First-principles data

With r2SCAN+U, we obtain for CoZrSbO6 (P42nm) (at 300 K) a third-order anharmonic force in classically sampled thermal configurations as a percent of the harmonic force of 14, a percentage contribution of four-phonon processes to the scattering of heat-carrying phonons of 5 and a percentage contribution of tunneling to thermal conductivity of 8. Calculations on Sc5Si2Te2 (Cmce) with DFT (r2SCAN) yield an orbital-resolved DOS at EF for Sc 3d (eV⁻¹ per Sc atom) of 0.92, an orbital-resolved DOS at EF for Si 3p (eV⁻¹ per Si atom) of 0.090, an orbital-resolved DOS at EF for Te 5s (eV⁻¹ per Te atom) of 0.008 and an orbital-resolved DOS at EF for Te 5p (eV⁻¹ per Te atom) of 0.048. With DFT (r2SCAN), we obtain for Cs3SiF7 (P4/mbm) a formation energy per atom of -3.33 eV per atom. With DFT (r2SCAN), we obtain for the Sr-Ag-Au compound Sr5AgAu (P21/m) a mean Bader basin volume V_Bader of Sr of 34.5 Å^3, a mean Bader basin volume V_Bader of Ag of 58.3 Å^3 and a mean Bader basin volume V_Bader of Au of 60.5 Å^3. With MACE-MPA-0 (machine-learned potential), we obtain for CdZnGe2Bi4 (I-4) ((001)-plane biaxial strain: -4.5%, cell clamped out of plane) a strain energy of 38.56 meV per atom and a mean in-plane normal stress in the tension-positive convention of -4.647 GPa. Calculations on the (01-12) surface of Al2Cr2V2O9 (P-3c1) with DFT (r2SCAN) yield a γ_surf of 1.47 J/m². With SevenNet-l3i5 (machine-learned potential), we obtain for magnesium indium tin phosphide (MgInSnP) (P4mm) a volume of 24.9 Å3/atom. With DFT (r2SCAN), we obtain for yttrium iridium silicide (Y3Ir3Si) (C2/m) a plasma frequency of 2.72 eV, a square root of the mean-square Fermi velocity of 3.60 ×10⁵ m/s, a resistivity–mean free path product (ρλ) of 25.0 ×10⁻¹⁶ Ω m², a smallest intraband plasma frequency of 1.78 eV, a largest intraband plasma frequency of 3.23 eV and a ρλ product along the best axis of 18.2 ×10⁻¹⁶ Ω m².